When CaHfNi10 [Pmmm] is calculated with r²SCAN, the zz component of the Ca electric-field-gradient tensor in its principal axis system is 2.54 ×10²¹ V/m², the asymmetry parameter of the electric field gradient at Ca is 0.02, the magnitude of e²qQ/h at the Ca site is 2.50 MHz, the highest NQR transition frequency for Ca is 0.536 MHz, the zz component of the Hf electric-field-gradient tensor in its principal axis system is 24.4 ×10²¹ V/m² and the asymmetry parameter of the electric field gradient at Hf is 0.15.
When WMg2Na2O6 [C2/m] is calculated with r²SCAN, the zz component of the Na electric-field-gradient tensor in its principal axis system is -0.93 ×10²¹ V/m², the asymmetry parameter of the electric field gradient at Na is 0.40, the magnitude of e²qQ/h at the Na site is 2.35 MHz, the highest NQR transition frequency for Na is 1.21 MHz, the zz component of the Mg electric-field-gradient tensor in its principal axis system is 0.91 ×10²¹ V/m² and the asymmetry parameter of the electric field gradient at Mg is 0.23.
When AlGaCa2O5 [Cmc21] is calculated with r²SCAN, the zz component of the Ga electric-field-gradient tensor in its principal axis system is 2.83 ×10²¹ V/m², the asymmetry parameter of the electric field gradient at Ga is 0.52, the magnitude of e²qQ/h at the Ga site is 11.7 MHz, the highest NQR transition frequency for Ga is 6.10 MHz, the zz component of the Al electric-field-gradient tensor in its principal axis system is 2.47 ×10²¹ V/m² and the asymmetry parameter of the electric field gradient at Al is 0.41.
When FrSeO2F [P21/m] is calculated with r²SCAN, the zz component of the Fr electric-field-gradient tensor in its principal axis system is -4.58 ×10²¹ V/m², the asymmetry parameter of the electric field gradient at Fr is 0.75, the zz component of the Se electric-field-gradient tensor in its principal axis system is -39.1 ×10²¹ V/m², the asymmetry parameter of the electric field gradient at Se is 0.84, the zz component of the O electric-field-gradient tensor in its principal axis system is 12.3 ×10²¹ V/m² and the asymmetry parameter of the electric field gradient at O is 0.48.
We ran r²SCAN on NaAl(CO3)(OH)2 [Imma] and found that its zz component of the Na electric-field-gradient tensor in its principal axis system is -1.49 ×10²¹ V/m², its asymmetry parameter of the electric field gradient at Na is 0.45, its magnitude of e²qQ/h at the Na site is 3.75 MHz, its highest NQR transition frequency for Na is 1.94 MHz, its zz component of the Al electric-field-gradient tensor in its principal axis system is 1.76 ×10²¹ V/m² and its asymmetry parameter of the electric field gradient at Al is 0.34.
We ran r2SCAN+rVV10 on Fr2CaI2Cl2 [I4/mmm] and found that its zz component of the I electric-field-gradient tensor in its principal axis system is 8.16 ×10²¹ V/m², its asymmetry parameter of the electric field gradient at I is 0.00, its magnitude of e²qQ/h at the I site is 136 MHz, its highest NQR transition frequency for I is 40.7 MHz, its zz component of the Cl electric-field-gradient tensor in its principal axis system is 4.30 ×10²¹ V/m² and its asymmetry parameter of the electric field gradient at Cl is 0.19.
When BiAuPd5 [P4/mmm] is calculated with r²SCAN, the zz component of the Bi electric-field-gradient tensor in its principal axis system is -27.3 ×10²¹ V/m², the asymmetry parameter of the electric field gradient at Bi is 0.00, the magnitude of e²qQ/h at the Bi site is 279 MHz and the highest NQR transition frequency for Bi is 46.5 MHz.
We ran r2SCAN+rVV10 on AuTeI [P21/c] and found that its zz component of the Te electric-field-gradient tensor in its principal axis system is -34.8 ×10²¹ V/m², its asymmetry parameter of the electric field gradient at Te is 0.30, its zz component of the I electric-field-gradient tensor in its principal axis system is 57.7 ×10²¹ V/m², its asymmetry parameter of the electric field gradient at I is 0.16, its magnitude of e²qQ/h at the I site is 960 MHz and its highest NQR transition frequency for I is 286 MHz.
When Ca2Ba2OSe2F2 [I4/mmm] is calculated with r²SCAN, the zz component of the Se electric-field-gradient tensor in its principal axis system is -2.49 ×10²¹ V/m², the asymmetry parameter of the electric field gradient at Se is 0.00, the zz component of the F electric-field-gradient tensor in its principal axis system is -0.51 ×10²¹ V/m² and the asymmetry parameter of the electric field gradient at F is 0.00.
When Fe2Ga2S5 [P-3m1] is calculated with r2SCAN+rVV10, the zz component of the Fe electric-field-gradient tensor in its principal axis system is -14.3 ×10²¹ V/m², the asymmetry parameter of the electric field gradient at Fe is 0.39, the zz component of the Ga electric-field-gradient tensor in its principal axis system is -6.23 ×10²¹ V/m², the asymmetry parameter of the electric field gradient at Ga is 0.03, the magnitude of e²qQ/h at the Ga site is 25.8 MHz and the highest NQR transition frequency for Ga is 12.9 MHz.
When LaY2ScS4 [P2/m] is calculated with r²SCAN, the zz component of the La electric-field-gradient tensor in its principal axis system is -2.41 ×10²¹ V/m², the asymmetry parameter of the electric field gradient at La is 0.56, the magnitude of e²qQ/h at the La site is 12.0 MHz, the highest NQR transition frequency for La is 2.49 MHz, the zz component of the Sc electric-field-gradient tensor in its principal axis system is -0.26 ×10²¹ V/m² and the asymmetry parameter of the electric field gradient at Sc is 0.37.
We ran r2SCAN+rVV10 on PaCe2Cs2S6 [C2/m] and found that its zz component of the Cs electric-field-gradient tensor in its principal axis system is -11.4 ×10²¹ V/m², its asymmetry parameter of the electric field gradient at Cs is 0.11, its magnitude of e²qQ/h at the Cs site is 0.947 MHz and its highest NQR transition frequency for Cs is 0.203 MHz.
When LiAlH4 (lithium alanate) [I41/a] is calculated with r2SCAN+rVV10, the zz component of the Li electric-field-gradient tensor in its principal axis system is 0.011 ×10²¹ V/m², the asymmetry parameter of the electric field gradient at Li is 0.02, the magnitude of e²qQ/h at the Li site is 0.011 MHz, the highest NQR transition frequency for Li is 0.006 MHz, the zz component of the Al electric-field-gradient tensor in its principal axis system is 1.67 ×10²¹ V/m² and the asymmetry parameter of the electric field gradient at Al is 0.00.
We ran r2SCAN+rVV10 on ordered Ba0.5Ca0.5LaSe2 [P2/m] and found that its zz component of the Ba electric-field-gradient tensor in its principal axis system is 2.22 ×10²¹ V/m², its asymmetry parameter of the electric field gradient at Ba is 0.55, its magnitude of e²qQ/h at the Ba site is 12.7 MHz, its highest NQR transition frequency for Ba is 6.64 MHz, its zz component of the Ca electric-field-gradient tensor in its principal axis system is 0.26 ×10²¹ V/m² and its asymmetry parameter of the electric field gradient at Ca is 0.69.
When PbCs4F6 [R-3c] is calculated with r²SCAN, the zz component of the Pb electric-field-gradient tensor in its principal axis system is -1.15 ×10²¹ V/m², the asymmetry parameter of the electric field gradient at Pb is 0.00, the zz component of the F electric-field-gradient tensor in its principal axis system is 2.47 ×10²¹ V/m² and the asymmetry parameter of the electric field gradient at F is 0.29.
When Co4Fe [I4/m] is calculated with r²SCAN, the zz component of the Fe electric-field-gradient tensor in its principal axis system is -0.75 ×10²¹ V/m², the asymmetry parameter of the electric field gradient at Fe is 0.00, the zz component of the Co electric-field-gradient tensor in its principal axis system is -1.20 ×10²¹ V/m², the asymmetry parameter of the electric field gradient at Co is 0.86, the magnitude of e²qQ/h at the Co site is 12.2 MHz and the highest NQR transition frequency for Co is 2.40 MHz.
We ran r2SCAN+rVV10 on MnBa2Se3 [Pnma] and found that its zz component of the Mn electric-field-gradient tensor in its principal axis system is -1.26 ×10²¹ V/m², its asymmetry parameter of the electric field gradient at Mn is 0.75, its magnitude of e²qQ/h at the Mn site is 10.0 MHz and its highest NQR transition frequency for Mn is 2.77 MHz.
We ran r2SCAN+U on NbCoSr3O7 [Cm] and found that its zz component of the Co electric-field-gradient tensor in its principal axis system is 19.3 ×10²¹ V/m², its asymmetry parameter of the electric field gradient at Co is 0.28, its magnitude of e²qQ/h at the Co site is 196 MHz, its highest NQR transition frequency for Co is 41.6 MHz, its zz component of the Nb electric-field-gradient tensor in its principal axis system is -6.46 ×10²¹ V/m² and its asymmetry parameter of the electric field gradient at Nb is 0.66.
We ran r²SCAN on ordered Hf0.5Zr0.5AgGe2 [P4mm] and found that its zz component of the Hf electric-field-gradient tensor in its principal axis system is 2.70 ×10²¹ V/m², its asymmetry parameter of the electric field gradient at Hf is 0.00, its magnitude of e²qQ/h at the Hf site is 220 MHz, its highest NQR transition frequency for Hf is 47.2 MHz, its zz component of the Zr electric-field-gradient tensor in its principal axis system is 2.05 ×10²¹ V/m² and its asymmetry parameter of the electric field gradient at Zr is 0.00.
We ran r2SCAN+rVV10 on UTlCl6 [C2/m] and found that its zz component of the Tl electric-field-gradient tensor in its principal axis system is -2.66 ×10²¹ V/m² and its asymmetry parameter of the electric field gradient at Tl is 0.20.
We ran r²SCAN on Cr3MoN [Pm-3m] and found that its zz component of the Mo electric-field-gradient tensor in its principal axis system is -0.12 ×10²¹ V/m², its asymmetry parameter of the electric field gradient at Mo is 0.00, its magnitude of e²qQ/h at the Mo site is 0.062 MHz, its highest NQR transition frequency for Mo is 0.019 MHz, its zz component of the Cr electric-field-gradient tensor in its principal axis system is -3.41 ×10²¹ V/m² and its asymmetry parameter of the electric field gradient at Cr is 0.10.
We ran r2SCAN+rVV10 on TlRbSb [C2/m] and found that its zz component of the Rb electric-field-gradient tensor in its principal axis system is 2.14 ×10²¹ V/m², its asymmetry parameter of the electric field gradient at Rb is 0.09, its magnitude of e²qQ/h at the Rb site is 6.92 MHz, its highest NQR transition frequency for Rb is 3.46 MHz, its zz component of the Tl electric-field-gradient tensor in its principal axis system is 7.26 ×10²¹ V/m² and its asymmetry parameter of the electric field gradient at Tl is 0.19.
When FeH6P3O12 [R-3c] is calculated with r2SCAN+U, the zz component of the P electric-field-gradient tensor in its principal axis system is -2.96 ×10²¹ V/m² and the asymmetry parameter of the electric field gradient at P is 0.61.
When PtHf3C [Cmcm] is calculated with r²SCAN, the zz component of the C electric-field-gradient tensor in its principal axis system is -0.30 ×10²¹ V/m² and the asymmetry parameter of the electric field gradient at C is 0.90.
When CdSrGeCl6 [P42nm] is calculated with r2SCAN+rVV10, the zz component of the Sr electric-field-gradient tensor in its principal axis system is 1.85 ×10²¹ V/m², the asymmetry parameter of the electric field gradient at Sr is 0.71, the magnitude of e²qQ/h at the Sr site is 13.6 MHz, the highest NQR transition frequency for Sr is 2.18 MHz, the zz component of the Cd electric-field-gradient tensor in its principal axis system is -1.33 ×10²¹ V/m² and the asymmetry parameter of the electric field gradient at Cd is 0.85.
When PtIr3Ba2Sb4 [P-4m2] is calculated with r²SCAN, the zz component of the Ba electric-field-gradient tensor in its principal axis system is 1.27 ×10²¹ V/m², the asymmetry parameter of the electric field gradient at Ba is 0.69, the magnitude of e²qQ/h at the Ba site is 7.24 MHz and the highest NQR transition frequency for Ba is 3.89 MHz.
When Bi3LaCa3 [P213] is calculated with r2SCAN+rVV10, the zz component of the La electric-field-gradient tensor in its principal axis system is -3.14 ×10²¹ V/m², the asymmetry parameter of the electric field gradient at La is 0.00, the magnitude of e²qQ/h at the La site is 15.7 MHz, the highest NQR transition frequency for La is 3.35 MHz, the zz component of the Bi electric-field-gradient tensor in its principal axis system is 16.4 ×10²¹ V/m² and the asymmetry parameter of the electric field gradient at Bi is 0.86.
We ran r²SCAN on RhKRbF6 [P3m1] and found that its zz component of the Rb electric-field-gradient tensor in its principal axis system is 0.86 ×10²¹ V/m², its asymmetry parameter of the electric field gradient at Rb is 0.00, its magnitude of e²qQ/h at the Rb site is 2.77 MHz, its highest NQR transition frequency for Rb is 1.39 MHz, its zz component of the K electric-field-gradient tensor in its principal axis system is 0.136 ×10²¹ V/m² and its asymmetry parameter of the electric field gradient at K is 0.00.
We ran r²SCAN on NiFe3Hf4 [Pmmm] and found that its zz component of the Ni electric-field-gradient tensor in its principal axis system is -0.59 ×10²¹ V/m², its asymmetry parameter of the electric field gradient at Ni is 0.52, its magnitude of e²qQ/h at the Ni site is 2.33 MHz and its highest NQR transition frequency for Ni is 1.22 MHz.
We ran r²SCAN on Zr5MgSb3 [P63/mcm] and found that its zz component of the Mg electric-field-gradient tensor in its principal axis system is -1.26 ×10²¹ V/m², its asymmetry parameter of the electric field gradient at Mg is 0.00, its magnitude of e²qQ/h at the Mg site is 6.07 MHz, its highest NQR transition frequency for Mg is 1.82 MHz, its zz component of the Sb electric-field-gradient tensor in its principal axis system is -3.31 ×10²¹ V/m² and its asymmetry parameter of the electric field gradient at Sb is 0.47.
When TiZr3In3S8 [R-3m] is calculated with r²SCAN, the zz component of the In electric-field-gradient tensor in its principal axis system is 4.70 ×10²¹ V/m², the asymmetry parameter of the electric field gradient at In is 0.60, the magnitude of e²qQ/h at the In site is 87.6 MHz, the highest NQR transition frequency for In is 14.2 MHz, the zz component of the Zr electric-field-gradient tensor in its principal axis system is -2.06 ×10²¹ V/m² and the asymmetry parameter of the electric field gradient at Zr is 0.00.
We ran r²SCAN on Al2MgLa2 [P4/mbm] and found that its zz component of the Al electric-field-gradient tensor in its principal axis system is -2.05 ×10²¹ V/m², its asymmetry parameter of the electric field gradient at Al is 0.84, its magnitude of e²qQ/h at the Al site is 7.26 MHz and its highest NQR transition frequency for Al is 1.97 MHz.